Computed values

Task: estimate the r2SCAN result for K2TlF3 (space group C2/m).
Answer: mean Bader basin volume (K) 19.3 Å³, mean Bader basin volume (Tl) 28.8 Å³ and mean Bader basin volume (F) 17.0 Å³

Q: What does r2SCAN+rVV10 give for Co(C2H8N2)(C2O4) (space group P-1)?
A: The mean Bader basin volume (N) is 13.0 Å³, the mean Bader basin volume (H) is 4.8 Å³, the mean Bader basin volume (Co) is 9.7 Å³, the mean Bader basin volume (C) is 6.0 Å³ and the mean Bader basin volume (O) is 15.3 Å³.

Q: What does r2SCAN give for Ba2Zn3Ga4Ge (space group P-4m2)?
A: The mean Bader basin volume (Ba) is 26.0 Å³, the mean Bader basin volume (Zn) is 19.3 Å³, the mean Bader basin volume (Ga) is 21.6 Å³ and the mean Bader basin volume (Ge) is 23.7 Å³.

Q: What does r2SCAN give for Rb4PtO4 (space group C2/m)?
A: The mean Bader basin volume (Rb) is 25.8 Å³, the mean Bader basin volume (Pt) is 19.4 Å³ and the mean Bader basin volume (O) is 16.8 Å³.

Q: What does r2SCAN give for Ca2Rh3IrSb4 (space group P-4m2)?
A: The mean Bader basin volume (Ca) is 14.4 Å³, the mean Bader basin volume (Rh) is 22.2 Å³, the mean Bader basin volume (Ir) is 24.5 Å³ and the mean Bader basin volume (Sb) is 23.0 Å³.

Q: What does r2SCAN give for RhPdCu (space group P4/nmm)?
A: The mean Bader basin volume (Rh) is 14.3 Å³, the mean Bader basin volume (Pd) is 15.1 Å³ and the mean Bader basin volume (Cu) is 10.9 Å³.

Q: What does r2SCAN give for UMo6S8 (space group R-3)?
A: The mean Bader basin volume (U) is 21.1 Å³, the mean Bader basin volume (Mo) is 13.2 Å³ and the mean Bader basin volume (S) is 21.8 Å³.

Q: What does r2SCAN+rVV10 give for Y6As2Te3S (space group C2/m)?
A: The mean Bader basin volume (Y) is 16.3 Å³, the mean Bader basin volume (As) is 33.5 Å³, the mean Bader basin volume (Te) is 39.6 Å³ and the mean Bader basin volume (S) is 28.6 Å³.

Task: estimate the r2SCAN result for Zr3TaRu4 (space group Pmmm).
Answer: mean Bader basin volume (Zr) 12.8 Å³, mean Bader basin volume (Ta) 14.3 Å³ and mean Bader basin volume (Ru) 20.5 Å³

Q: What does r2SCAN give for Ba2Sr(BO3)2 (space group R-3m)?
A: The mean Bader basin volume (Ba) is 23.9 Å³, the mean Bader basin volume (Sr) is 16.8 Å³, the mean Bader basin volume (B) is 1.7 Å³ and the mean Bader basin volume (O) is 16.2 Å³.

Q: What does r2SCAN give for Ag6CdF12 (space group R-3)?
A: The mean Bader basin volume (Ag) is 16.8 Å³, the mean Bader basin volume (Cd) is 14.1 Å³ and the mean Bader basin volume (F) is 13.9 Å³.

Task: estimate the r2SCAN result for Mg5RhAu6 (space group Immm).
Answer: mean Bader basin volume (Mg) 5.5 Å³, mean Bader basin volume (Rh) 18.4 Å³ and mean Bader basin volume (Au) 26.3 Å³

Q: What does r2SCAN give for Ca3Ni6Pd2Pt (space group R-3m)?
A: The mean Bader basin volume (Ca) is 12.5 Å³, the mean Bader basin volume (Ni) is 15.0 Å³, the mean Bader basin volume (Pd) is 17.9 Å³ and the mean Bader basin volume (Pt) is 23.1 Å³.

Q: What does r2SCAN+rVV10 give for UOICl (space group R3m)?
A: The mean Bader basin volume (U) is 18.0 Å³, the mean Bader basin volume (O) is 11.6 Å³, the mean Bader basin volume (I) is 39.7 Å³ and the mean Bader basin volume (Cl) is 29.2 Å³.

Q: What does r2SCAN give for La2AgAl3Ge4 (space group P-4m2)?
A: The mean Bader basin volume (La) is 23.3 Å³, the mean Bader basin volume (Ag) is 20.9 Å³, the mean Bader basin volume (Al) is 11.0 Å³ and the mean Bader basin volume (Ge) is 27.9 Å³.

Task: estimate the r2SCAN result for Nb2MoIr (space group P4/mmm).
Answer: mean Bader basin volume (Nb) 13.7 Å³, mean Bader basin volume (Mo) 17.4 Å³ and mean Bader basin volume (Ir) 20.9 Å³